At the r2SCAN level, hexagonal Ca₃Cu₈Sn₄ in #186 shows a DOS at the Fermi level (SOC included) of 0.37 per eV per atom.